formula  space group  method  formation energy per atom [eV atom⁻¹]
hafnium boride (Hf2B3)  Cmcm  PET-OMat-S (machine-learned potential)  -0.89
Sc2Ti  P6/mmm  optB86b-vdW  0.14